Calculated properties

Formula & Space group & System & Functional & Remark & Magnetic moment [μB/atom] \\
\hline
ZnGeSb2 & Pmma & - & r²SCAN+rVV10 & - & 0.0 \\
Tl2GaVCl6 & P-1 & - & r²SCAN+U+rVV10 & - & 0.0 \\
MnGa3O6 & C2/c & - & r²SCAN+U & - & 0.0 \\
Sc5Co2In2Ga & P4/mbm & - & DFT (r2SCAN) & - & 0.0 \\
Rb3Ge2Br7 & P2_1/c & - & r²SCAN+rVV10 & - & 0.0 \\
K3Li2AlF9 & P-3m1 & - & DFT (r2SCAN) & - & 0.1 \\
W3O7N & Amm2 & - & DFT (r2SCAN) & - & 0.0 \\
Ca2Mg3CdNiS7 & R-3m & - & DFT (r2SCAN) & - & 0.0 \\
RuCo6 & R-3 & - & r²SCAN+rVV10 & - & 1.8 \\
PdVO4 & I4_1md & - & DFT (r2SCAN) & - & 0.0 \\
LaCoGe & P4/nmm & - & DFT (r2SCAN) & - & 0.0 \\
YSc2Ni & Pnma & - & DFT (r2SCAN) & - & 0.2 \\
Ca2LaRuO6 & P-1 & constrained to the Ba2LaRuO6 lattice & MS-B86bl & - & 0.3 \\
beta-Yb2Si2O7 & - & - & DFT (r2SCAN) & the magnetic order is undecided & 0.0 \\
V3Se2Te4 & P3m1 & - & SCAN & - & 0.3 \\
Ti2ZnAl & P4/mmm & - & DFT (r2SCAN) & - & 0.5 \\